DFT results

| Compound | Symmetry | Functional | Result |
|---|---|---|---|
| Cd2ZnTe3 | Cc | HSE06 + SOC | undoped Seebeck coefficient (best conducting, 900 K) -522 μV/K; undoped Seebeck coefficient (second, 900 K) -520 μV/K; undoped Seebeck coefficient (third, 900 K) -518 μV/K |
| ordered SnTe0.25Se0.5S0.25 | P2/m | HSE06 + SOC | undoped Seebeck coefficient (third, 300 K) -40 μV/K; undoped Seebeck coefficient (third, 600 K) -44 μV/K; undoped Seebeck coefficient (third, 900 K) -19 μV/K |